Computed values

With PBE+D3, we obtain for wurtzite BP a lowest optical phonon at the zone centre (negative if imaginary) of 214.0 cm⁻¹. With MACE-MPA-0 (machine-learned potential), we obtain for Mo3Ni (Pm-3m) a lowest optical phonon at the zone centre (negative if imaginary) of 119.5 cm⁻¹.